Computed values

Within r2SCAN+rVV10, orthorhombic Ni<sub>2</sub>Si(001)/tetragonal NbPd<sub>3</sub>(112) is found to have a work of separation of 3.94 J/m², a shortest distance across of 2.33 Å and a contact potential of 0.10 eV.
cubic CoSi(100)/tetragonal GdVO<sub>4</sub>(110) was studied in r2SCAN+rVV10 (remark: this method failed a lab check: work of separation), where its work of separation equals 1.07 J/m².
tetragonal MgGeAs<sub>2</sub>(110)/tetragonal CdSnP<sub>2</sub>(110) was studied in r2SCAN+rVV10, where its work of separation equals 1.63 J/m², its shortest distance across equals 2.34 Å and its interface dipole equals -0.18 eV.
Within r2SCAN+rVV10, cubic Au(111)/orthorhombic Ca<sub>2</sub>Si(001), lattice match 4 (remark: this method failed a lab check: work of separation) is found to have a work of separation of 2.14 J/m².
Within r2SCAN+rVV10, cubic Co(100)/cubic Pd(100) is found to have a work of separation of 4.32 J/m², a shortest distance across of 2.45 Å and a contact potential of -0.691 eV.
Within r2SCAN+rVV10, orthorhombic GeSe(100)/hexagonal MoTe<sub>2</sub>(0001) is found to have a work of separation of 0.36 J/m², a shortest distance across of 3.55 Å and an interface dipole of 0.06 eV.
Within r2SCAN+rVV10, rhombohedral BaSiF<sub>6</sub>(11-20)/trigonal CaZn<sub>2</sub>P<sub>2</sub>(0001) is found to have a work of separation of 0.324 J/m², a shortest distance across of 2.26 Å and an interface dipole of -0.399 eV.
orthorhombic PtF<sub>4</sub>(110)/tetragonal Ga<sub>2</sub>Te<sub>5</sub>(100) was studied in r2SCAN+rVV10, where its work of separation equals 1.36 J/m², its shortest distance across equals 1.89 Å and its interface dipole equals 3.08 eV.
Within r2SCAN+rVV10, Fm-3m Na2Te(111) on Immm CsS(010) is found to have a work of separation of 0.233 J/m², a shortest distance across of 2.74 Å and an interface dipole of 0.00191 eV.
cubic GeTe(110)/tetragonal ZrO<sub>2</sub>(001), lattice match 3 was studied in r2SCAN+rVV10, where its work of separation equals 0.335 J/m², its shortest distance across equals 2.35 Å and its interface dipole equals 0.0268 eV.
cubic Al(111)/tetragonal Hf<sub>5</sub>Te<sub>4</sub>(110) was studied in r2SCAN+rVV10, where its work of separation equals 1.18 J/m², its shortest distance across equals 2.84 Å and its contact potential equals 0.573 eV.
hexagonal Ti<sub>2</sub>AlN(0001)/orthorhombic Ir<sub>3</sub>Si<sub>4</sub>(100) was studied in r2SCAN+rVV10, where its work of separation equals 4.61 J/m², its shortest distance across equals 2.29 Å and its contact potential equals 0.10 eV.
P4/nmm ZrS(001) on I41/a SrZnF4(001) was studied in r2SCAN+rVV10 (remark: this method failed a lab check: work of separation), where its work of separation equals 0.615 J/m².
monoclinic Ba<sub>2</sub>TiO<sub>4</sub>(010)/cubic Cu<sub>2</sub>O(111) was studied in r2SCAN+rVV10, where its work of separation equals 1.19 J/m², its shortest distance across equals 1.82 Å and its interface dipole equals -2.27 eV.